Computed values

compound & space group & case & theory & result & experiment \\
\hline
Al$_2$Se$_5$ & I4/m, no. 87 & - & r2SCAN+D3(BJ)-ATM & lowest optical phonon at the zone centre (negative if imaginary) 100.6 cm⁻¹; mean electronic relative permittivity 8.512; long-wavelength refractive index (mean over directions) 2.918; birefringence (extraordinary less ordinary index) -0.749 & - \\
Al$_3$B$_2$As$_5$ & R3m, no. 160 & +2.4% biaxial strain in the (10-10) plane & PET-OMat-S (machine-learned potential) & lowest optical phonon at the zone centre (negative if imaginary) 55.49 cm⁻¹ & - \\
aluminum tetraoxycarbide & Cmc2$_1$, no. 36 & +0.5% biaxial strain in the (001) plane & r2SCAN & lowest optical phonon at the zone centre (negative if imaginary) 159.5 cm⁻¹; mean electronic relative permittivity 3.147; long-wavelength refractive index (mean over directions) 1.774 & unstrained Al4CO4 (orthorhombic): refractive index 1.985 (at 589 nm, least principal value) \\
AuCuIn$_4$ & P4/mmm, no. 123 & +0.5% biaxial strain in the (110) plane & HSE06 & lowest optical phonon at the zone centre (negative if imaginary) 64.77 cm⁻¹ & - \\
In2Ga4PAs5 & Pmm2 & -3.6% uniaxial strain along [001] & r2SCAN & lowest optical phonon at the zone centre (negative if imaginary) 52.66 cm⁻¹ & - \\
TaMoN2 & Pmma & - & PBEsol & lowest optical phonon at the zone centre (negative if imaginary) 103.2 cm⁻¹; electron-phonon coupling constant λ 0.854; electrons' mean free path at 300 K 3.829 nm & - \\
Sr2MgO2ClBr & I4mm & - & PBEsol & lowest optical phonon at the zone centre (negative if imaginary) 84.00 cm⁻¹; mean electronic relative permittivity 3.673; long-wavelength refractive index (mean over directions) 1.916; birefringence (extraordinary less ordinary index) 0.044 & - \\
BeZn$_4$S$_4$Te & R3m, no. 160 & -2.4% uniaxial strain along [11-20] & r2SCAN & lowest optical phonon at the zone centre (negative if imaginary) 37.12 cm⁻¹ & - \\